[r2SCAN+U] CoFe8Mg3O16 (I-42d, No. 122): mean atomic volume = 11 Å³/atom
[GGA-PBEsol] IrRh3 (Pmmm, No. 47), neutral missing Ir atom, 32-atom cell: average DOS within approximately ±0.4 eV of the Fermi level = 1.230 states/eV per atom
[r2SCAN+rVV10] AgAl4InTe8 (C2, No. 5): calculated dE_g^dir/d ln V = -1.13 eV, inverse volume compressibility = 33.4 GPa
[r2SCAN+rVV10 shifted to the HSE06 gap] ordered LiInTe0.5Se1.5 (C2, No. 5): calculated absorption edge offset above Eg = 0.10 eV, photon energy at which the direct absorption coefficient reaches 10 μm⁻¹ = 3.20 eV, direct absorption coefficient at 589 nm = 0.00 per μm, ideal solar cell efficiency for a 0.5 μm thick absorber with direct absorption only = 12.4 %
[HSE] MgO3Sn (Pnma, No. 62): mean atomic volume = 11 Å³/atom
[r²SCAN] Al4MgS7 (Pmn21, No. 31) (remark: signs depend on the cell's orientation): piezoelectric coefficient e15 = 0.37 C/m², piezoelectric coefficient e24 = 0.11 C/m², piezoelectric coefficient e31 = 0.27 C/m², piezoelectric coefficient e32 = 0.26 C/m², piezoelectric coefficient e33 = -0.04 C/m²
[r²SCAN] Bi2CaO8Sn (Cmmm, No. 65): Sn 5p orbital occupancy per atom = 0.9, Sn 5p-band center vs. VBM (occupied states) = -3.72 eV, O 2p orbital occupancy per atom = 5.0, O 2p-band center vs. VBM (occupied states) = -2.02 eV
[r²SCAN] NbO6TeTl (Ima2, No. 46): b-axis electron effective mass = 0.76 m0, electron m* (∥ a) = 1.4 m0, c-axis electron effective mass = 3.0 m0